DFT results

Cu2InAlTe4 (I-42m) by r2SCAN+rVV10 → nearest-neighbour bond length d(Cu–Te) 2.57 angstrom, nearest-neighbour bond length d(Al–Te) 2.64 angstrom, nearest-neighbour bond length d(In–Te) 2.81 angstrom
Ga2 Mo1 Rh3 (P4/mmm) by r²SCAN → nearest-neighbour bond length d(Rh–Ga) 2.58 angstrom, nearest-neighbour bond length d(Mo–Rh) 2.75 angstrom
Co1 La2 (R-3m) by r²SCAN → nearest-neighbour bond length d(La–Co) 2.77 angstrom
Al1 La2 Sn1 (P21/m) by r²SCAN → nearest-neighbour bond length d(Al–Sn) 2.80 angstrom, nearest-neighbour bond length d(La–Al) 3.31 angstrom
Co2 Ge1 Mg2 (P4/mbm) by r²SCAN → shortest Co–Co distance 2.23 angstrom, nearest-neighbour bond length d(Co–Ge) 2.32 angstrom, nearest-neighbour bond length d(Mg–Co) 2.70 angstrom
C7H10CuF6NS2 (C2/c) by r2SCAN+rVV10 → nearest-neighbour bond length d(H–C) 1.09 angstrom, nearest-neighbour bond length d(N–C) 1.31 angstrom, nearest-neighbour bond length d(C–F) 1.35 angstrom, nearest-neighbour bond length d(C–S) 1.72 angstrom, nearest-neighbour bond length d(Cu–C) 1.94 angstrom
Ag2 Co1 La8 (C2/m) by r²SCAN → nearest-neighbour bond length d(La–Co) 2.69 angstrom, nearest-neighbour bond length d(La–Ag) 3.09 angstrom
Ca3 In2 Zn1 (Cmmm) by r²SCAN → nearest-neighbour bond length d(Ca–Zn) 3.18 angstrom, nearest-neighbour bond length d(Ca–In) 3.28 angstrom
Ca2 Nb1 O6 W1 (P21/c) by r2SCAN+U → nearest-neighbour bond length d(Nb–O) 1.99 angstrom, nearest-neighbour bond length d(W–O) 2.10 angstrom, nearest-neighbour bond length d(Ca–O) 2.33 angstrom
Li1 Pa3 Rb3 S8 (R-3m) by r2SCAN+rVV10 → nearest-neighbour bond length d(Pa–S) 2.72 angstrom, nearest-neighbour bond length d(Li–S) 2.82 angstrom, nearest-neighbour bond length d(Rb–S) 3.28 angstrom
Sn2 Te5 (C2/m) by r2SCAN+rVV10 → nearest-neighbour bond length d(Sn–Te) 2.84 angstrom, shortest Te–Te distance 2.88 angstrom
Ba4 Cl1 P1 Se2 (P2/m) by r2SCAN+rVV10 → nearest-neighbour bond length d(Ba–P) 3.18 angstrom, nearest-neighbour bond length d(Ba–Se) 3.24 angstrom, nearest-neighbour bond length d(Ba–Cl) 3.28 angstrom
C4H12Cu3N20 (P-1) by r2SCAN+rVV10 → nearest-neighbour bond length d(N–H) 1.02 angstrom, nearest-neighbour bond length d(C–H) 1.09 angstrom, shortest N–N distance 1.14 angstrom, nearest-neighbour bond length d(Cu–N) 1.95 angstrom
Au1 Bi6 Rh1 (R-3) by r2SCAN+rVV10 → nearest-neighbour bond length d(Rh–Bi) 2.71 angstrom, nearest-neighbour bond length d(Au–Bi) 2.90 angstrom
C1 Cr1 Ga1 Sc2 (P4/mmm) by r²SCAN → nearest-neighbour bond length d(Cr–C) 2.01 angstrom, nearest-neighbour bond length d(Sc–C) 2.23 angstrom, nearest-neighbour bond length d(Sc–Ga) 3.00 angstrom
N6 Na3 Ti1 U2 (C2/m) by r²SCAN → nearest-neighbour bond length d(Ti–N) 2.15 angstrom, nearest-neighbour bond length d(U–N) 2.21 angstrom, nearest-neighbour bond length d(Na–N) 2.55 angstrom
Ba5 Rh3 (P63/mcm) by r²SCAN → nearest-neighbour bond length d(Ba–Rh) 3.00 angstrom
MgRh4Zn3 (R-3m) by r²SCAN → nearest-neighbour bond length d(Rh–Zn) 2.56 angstrom, nearest-neighbour bond length d(Mg–Rh) 2.62 angstrom
Am1 Bi6 O12 (R-3) by r²SCAN → nearest-neighbour bond length d(Am–O) 2.09 angstrom, nearest-neighbour bond length d(Bi–O) 2.16 angstrom
Ba4 P4 Si1 (P-43n) by r2SCAN+rVV10 → nearest-neighbour bond length d(Si–P) 2.29 angstrom, nearest-neighbour bond length d(Ba–P) 3.28 angstrom, nearest-neighbour bond length d(Ba–Si) 3.29 angstrom
alpha-Th2Fe7 (P63/mmc) by r²SCAN → shortest Fe–Fe distance 2.51 angstrom, nearest-neighbour bond length d(Th–Fe) 2.98 angstrom
YAtBr2 (C2/m) by r2SCAN+rVV10 → nearest-neighbour bond length d(Y–Br) 2.79 angstrom, nearest-neighbour bond length d(Y–At) 3.11 angstrom
TiCuAl (P-62m) by r²SCAN → nearest-neighbour bond length d(Cu–Al) 2.45 angstrom, nearest-neighbour bond length d(Ti–Cu) 2.65 angstrom
Hf1 Mn2 V1 (Fm-3m) by r²SCAN → nearest-neighbour bond length d(Hf–Mn) 2.73 angstrom, nearest-neighbour bond length d(V–Mn) 2.73 angstrom